crystal & symmetry & method & remark & result & lab value \\
\hline
Nb2Te3Se & P-6m2 & r2SCAN+rVV10 & - & density ρ 6.79 g/cc & - \\
amorphous Si0.61Sr0.2Al0.19O1.705 & - & r2SCAN+rVV10 & a learned potential made the glass & density ρ 2.85 g/cc & - \\
anti-K2NiF4-type K4OBr2 & - & HSE & - & density ρ 2.461 g/cc; average distance from each atom to its closest neighbor 2.795 Å; a 5.190 Å; lattice parameter c 16.64 Å; mean distance between the K site and its first-shell neighbors 2.584 Å & a = 5.145, c = 16.527 Å (anti-K2NiF4 type) \\
Sc2Ge3Br & Cmcm & r2SCAN+rVV10 & - & density ρ 5.37 g/cc; formation energy ΔEcp relative to the most competing phases 53 meV per atom; crystal binding energy relative to isolated atoms 4.58 eV per atom; total density of states (TDOS) at EF 0.29 per eV per atom & - \\
Cu3AlP2 & P42/mcm & r2SCAN+rVV10 & - & density ρ 5.48 g/cc; formation energy ΔEcp relative to the most competing phases 117 meV per atom; crystal binding energy relative to isolated atoms 4.06 eV per atom & - \\
Ti5NbNi4 & P4/m & r²SCAN & - & density ρ 6.69 g/cc; formation energy ΔEcp relative to the most competing phases 43 meV per atom; crystal binding energy relative to isolated atoms 5.13 eV per atom; total density of states (TDOS) at EF 0.69 per eV per atom & - \\
Zr11ScLiO23 & P1 & r²SCAN & - & density ρ 5.55 g/cc; formation energy ΔEcp relative to the most competing phases 54 meV per atom; crystal binding energy relative to isolated atoms 7.30 eV per atom & - \\
amorphous Zn71Ga15In14 oxide & - & r2SCAN+rVV10 & a learned potential made the glass & density ρ 5.70 g/cc & - \\
Sc2Pd3In2 & R-3m & r²SCAN & - & density ρ 7.902 g/cc; average distance from each atom to its closest neighbor 2.723 Å; a 4.662 Å; lattice parameter c 21.39 Å; mean distance between the Pd site and its first-shell neighbors 2.936 Å & - \\
amorphous Ge44Se27Te29 & - & r2SCAN+rVV10 & a learned potential made the glass & density ρ 5.117 g/cc; modulus of elasticity in tension 26.405 GPa; CN_avg 2.883; mean bond length ⟨d⟩ 2.597 Å; energy of formation from the elements -0.043 eV per atom & - \\
amorphous SiCaOxNy (Si:Ca = 68:32, O:N = 77:23) & - & r2SCAN+rVV10 & a learned potential made the glass & density ρ 2.74 g/cc & - \\
Al2AsP & I-42d & r2SCAN+rVV10 & - & density ρ 3.08 g/cc; formation energy ΔEcp relative to the most competing phases 3 meV per atom; crystal binding energy relative to isolated atoms 4.19 eV per atom & - \\
CuCoZr4 & I422 & r²SCAN & - & density ρ 7.24 g/cc; formation energy ΔEcp relative to the most competing phases 49 meV per atom; crystal binding energy relative to isolated atoms 5.35 eV per atom; total density of states (TDOS) at EF 0.97 per eV per atom & - \\
Bi2Au & I4/mmm & optB86b-vdW & - & density ρ 13.05 g/cc; total density of states (TDOS) at EF 0.55 per eV per atom & - \\
HfO7N2 & P21/m & r2SCAN+rVV10 & - & density ρ 4.10 g/cc; formation energy ΔEcp relative to the most competing phases 23 meV per atom; crystal binding energy relative to isolated atoms 4.93 eV per atom & - \\
SnBe2SiP4 & I-4 & r2SCAN+rVV10 & - & density ρ 3.31 g/cc; formation energy ΔEcp relative to the most competing phases 15 meV per atom; crystal binding energy relative to isolated atoms 4.14 eV per atom & - \\